First-principles data

compound & symmetry & case & functional & calculated band gap [eV] \\
\hline
CdBiSbF$_{8}$ & Cm & at the lattice parameters of MgBiSbF$_{8}$ & DD-RSH-CAM & 7.47 \\